Computed values

tetragonal MgGeAs₂ (I4̄2d), Sb-for-Ge substitution | r2SCAN with HSE06 band edges | full width at half maximum of the emission band at 300 K for hole capture at charge 0 0.30 eV
orthorhombic Li₆NBr₃ (Ibca), C-for-N substitution, site 8a at 0 0 0 | r2SCAN with HSE06 band edges | full width at half maximum of the emission band at 300 K for hole capture at charge -1 0.51 eV
triclinic ZrHf₃O₈ (P1), Fe-for-Hf substitution, site 1a at 0.53 0.5 0.94 | r2SCAN with HSE06 band edges | full width at half maximum of the emission band at 300 K for hole capture at charge -2 0.59 eV
monoclinic ScSr₃P₃ (P2₁/c), Zr-for-Sc substitution | r2SCAN+rVV10 with HSE06 band edges | full width at half maximum of the emission band at 300 K for hole capture at charge 0 0.28 eV
2H-WSe₂, In-for-W substitution | DD-RSH-CAM (remark: further charges may be stable) | 300 K emission peak width (FWHM) for capture of a CBM electron by the 0 charge state 0.16 eV
Ca5SeS4 (C2/m), N on S's site, site 4i at 0.2 0 0.3 | r2SCAN with HSE06 band edges | 300 K emission peak width (FWHM) for capture of a CBM electron by the 0 charge state 0.49 eV
ZrO2 (Pca21), Au on Zr's site | r2SCAN with HSE06 band edges | full width at half maximum of the emission band at 300 K for hole capture at charge -2 0.64 eV
beta-K2SO4-type Ba₂SiO₄, Ni-for-Si substitution | r2SCAN with HSE06 band edges | full width at half maximum of the emission band at 300 K for hole capture at charge -2 0.67 eV